Simulation summary

Compound & Symmetry & Method & Result \\
\hline
Mg$_{2}$PtSiSr & #107 & DFT-PBEsol & unit-cell volume 217.8 Å³; number of formula units Z 2 \\
AsIn$_{3}$P$_{2}$ & #139 & AM05 & unit-cell volume 252.9 Å³; number of formula units Z 2; volume per atom 21.07 Å³ \\
CGeMn$_{3}$ & #221 & DFT (r2SCAN) & unit-cell volume 64.05 Å³; number of atoms in the cell 5 \\
InN$_{6}$Sc$_{2}$Y$_{3}$ & #8 & PET-MAD-S 1.6 (machine-learned potential) & unit-cell volume 317.7 Å³; number of atoms in the cell 24 \\
MnNi2Ga3 & P4/mmm & DFT-PBEsol & unit-cell volume 72.67 Å³; number of atoms in the cell 6; volume per atom 12.11 Å³ \\
Pb & Fm-3m & TPSS & unit-cell volume (4 atoms) 123.3 Å³ \\
CoIr$_{2}$Mo & #63 & DFT-PBEsol & unit-cell volume 212.4 Å³; number of formula units Z 4 \\
CrNi9Ge2 & P4/mmm & DFT (r2SCAN) & unit-cell volume 131.9 Å³; number of formula units Z 1 \\
BeZn2SeTe2 & P3m1 & PET-OMat-S (machine-learned potential) & unit-cell volume (Z = 1) 151.5 Å³; volume per atom 25.25 Å³ \\
MoS$_{3}$SnTe & #156 & r2SCAN+D3(BJ) & unit-cell volume 138.9 Å³; number of formula units Z 1; volume per atom 23.16 Å³ \\
Cu$_{3}$Pt$_{2}$ & #166 & PET-OMat-S (machine-learned potential) & unit-cell volume (hexagonal axes, 15 atoms) 204.0 Å³ \\
Ba$_{4}$Bi$_{3}$O$_{11}$ & #38 & DFT (r2SCAN) & unit-cell volume (36 atoms) 660.2 Å³ \\
wurtzite-stannite Cu$_{2}$MgS$_{4}$Si & - & DFT-PBEsol & unit-cell volume 292.6 Å³; number of atoms in the cell 16 \\
Al$_{5}$AsGaP$_{5}$ & #25 & DFT-PBE & unit-cell volume 255.4 Å³; number of formula units Z 1 \\
rhombohedral barium titanium oxide & - & DFT-PBE & unit-cell volume (hexagonal axes, 15 atoms) 205.3 Å³ \\
PS$_{2}$Se$_{2}$V & #156 & PBE+D3(BJ) & unit-cell volume (6 atoms) 110.3 Å³; volume per atom 18.38 Å³ \\
Al$_{5}$Mo & #182 & mBEEF & unit-cell volume (12 atoms) 180.1 Å³ \\
strontium scandate & #63 & r2SCAN+rVV10 & unit-cell volume (28 atoms) 348.9 Å³ \\
Cu$_{4}$Sc$_{3}$Si$_{2}$ & #189 & DFT-PBEsol & unit-cell volume 135.5 Å³; number of formula units Z 1 \\
IrO$_{6}$RbTa & #44 & DFT (r2SCAN) & unit-cell volume (Z = 4) 547.2 Å³; volume per atom 15.20 Å³ \\
Mo$_{3}$PtRh$_{2}$ & #187 & MACE-MPA-0 (machine-learned potential) & unit-cell volume 89.73 Å³; number of atoms in the cell 6 \\
ThOSe & P4/nmm & RPBE & unit-cell volume (6 atoms) 118.3 Å³ \\
CaCl2-type calcium dibromide & - & PET-OMat (a learned potential that was trained on PBE), at its own relaxed structure and not DFT's & unit-cell volume 206.9 Å³; number of formula units Z 2 \\
S$_{4}$VW & #8 & rev-vdW-DF2 & unit-cell volume (12 atoms) 207.6 Å³ \\